Calculations on UCsTe₂ (space group P6₃/mmc) with r²SCAN+rVV10 yield a mh* (ab plane) of 1.5 m_e.